Simulation summary

* ZnO, complex of Li replacing Zn and Al replacing Zn (Li_Zn–Al_Zn): HSE total magnetic moment in charge state 0 0 μB
* ordered Hf0.5Zr0.5O2 (Pc, monoclinic), complex of the H interstitial and a missing O atom (H_i–V_O), ordered arrangement of the alloy atoms: HSE total magnetic moment in charge state +3 0 μB, total magnetic moment in charge state -1 0 μB, total magnetic moment in charge state -2 1 μB, total magnetic moment in charge state -3 0 μB
* AlN, complex of the H interstitial and C replacing N (H_i–C_N): HSE total magnetic moment in charge state +1 1 μB, total magnetic moment in charge state 0 0 μB, total magnetic moment in charge state -2 0 μB
* beta-Si3N4 (P63/m), Ge on Si's site next to P on Si's site: HSE total magnetic moment in charge state +1 0 μB, total magnetic moment in charge state -1 0 μB